a-B:H (66 at.% B and 34 at.% H, mass density 1.306 g cm⁻³) by r2SCAN+rVV10 (remark: a learned potential made the glass) -> E-modulus 55.569 GPa, mean coordination 6.069, average bond distance 1.793 Å, energy of formation ΔE_f 0.045 eV atom⁻¹, pressure -1.834 GPa
a-BN:H (41 at.% B, 37 at.% N and 22 at.% H, mass density 2.014 g cm⁻³) by r2SCAN+rVV10 (remark: a learned potential made the glass) -> E-modulus 137.593 GPa, mean coordination 3.220, average bond distance 1.472 Å, energy of formation ΔE_f -0.731 eV atom⁻¹, pressure 2.993 GPa
a-C:H (74 at.% C and 26 at.% H, mass density 2.630 g cm⁻³) by r2SCAN+rVV10 (remark: a learned potential made the glass) -> E-modulus 456.641 GPa, mean coordination 3.612, average bond distance 1.504 Å, energy of formation ΔE_f 0.368 eV atom⁻¹, pressure 17.040 GPa
amorphous Si71H16N13 at 2.346 g/cm³ by r2SCAN+rVV10 (remark: a learned potential made the glass) -> E-modulus 112.053 GPa, mean coordination 3.840, average bond distance 2.200 Å, energy of formation ΔE_f -0.026 eV atom⁻¹, pressure 1.940 GPa
a-SiN0.075 (mass density 2.479 g cm⁻³) by r2SCAN+rVV10 (remark: a learned potential made the glass) -> E-modulus 128.141 GPa, mean coordination 3.934, average bond distance 2.280 Å, energy of formation ΔE_f 0.147 eV atom⁻¹, pressure 2.526 GPa
a-SiC0.067N0.056 (mass density 2.272 g cm⁻³) by r2SCAN+rVV10 (remark: a learned potential made the glass) -> E-modulus 119 GPa, mean coordination 3.93, average bond distance 2.288 Å, energy of formation ΔE_f 0.198 eV atom⁻¹, pressure -3.3 GPa
amorphous C82H18 at 2.656 g/cm³ by r2SCAN+rVV10 (remark: a learned potential made the glass) -> E-modulus 462.730 GPa, mean coordination 3.556, average bond distance 1.506 Å, energy of formation ΔE_f 0.454 eV atom⁻¹, pressure 9.677 GPa
amorphous carbon (mass density 2.834 g cm⁻³) by r2SCAN+rVV10 (remark: a learned potential made the glass) -> E-modulus 575 GPa, mean coordination 3.57, average bond distance 1.531 Å, energy of formation ΔE_f 0.636 eV atom⁻¹, pressure -5.8 GPa